Simulation summary

monoclinic Bi2ScS4Br (space group C2/m, monoclinic) by an optimally tuned hybrid (PBE-based, with a spin-orbit correction) -> computed difference between the minimum direct gap and the fundamental gap with the optimally tuned hybrid functional 0.00 eV
tetragonal KH2AsO4 by an optimally tuned hybrid (PBE-based, with a spin-orbit correction) -> computed difference between the minimum direct gap and the fundamental gap with the optimally tuned hybrid functional 0.02 eV
triclinic Ga2GeO5 (space group P-1, triclinic) by an optimally tuned hybrid (PBE-based, with a spin-orbit correction) -> computed difference between the minimum direct gap and the fundamental gap with the optimally tuned hybrid functional 0.08 eV
Li2Mg2In3P5 (space group I-4m2) by an optimally tuned hybrid (PBE-based, with a spin-orbit correction) -> computed difference between the minimum direct gap and the fundamental gap with the optimally tuned hybrid functional 0.00 eV
hexagonal CsLi(NH2)2 (space group P6_222, hexagonal) by an optimally tuned hybrid (PBE-based, with a spin-orbit correction) -> computed difference between the minimum direct gap and the fundamental gap with the optimally tuned hybrid functional 0.05 eV
tetragonal HoAgSe2 (space group P-42_1m, tetragonal), permittivity: PBEsol by an optimally tuned hybrid (PBE-based, from PBEsol's permittivity) (remark: 4f levels left out) -> computed difference between the minimum direct gap and the fundamental gap with the optimally tuned hybrid functional 0.00 eV, tuned amount of Fock exchange in the short range 33.0 %, position variance ⟨r²⟩ − ⟨r⟩² of the tuning Wannier function 2.50 Å²
defect chalcopyrite CdAl2S4 (space group I-4, tetragonal) by an optimally tuned hybrid (PBE-based, with a spin-orbit correction) -> computed difference between the minimum direct gap and the fundamental gap with the optimally tuned hybrid functional 0.03 eV
triclinic Ca2Al2(B2O5)(BO3)2 (space group P-1, triclinic) by an optimally tuned hybrid (PBE-based) -> computed difference between the minimum direct gap and the fundamental gap with the optimally tuned hybrid functional 0.00 eV, tuned amount of Fock exchange in the short range 35.3 %, position variance ⟨r²⟩ − ⟨r⟩² of the tuning Wannier function 0.83 Å²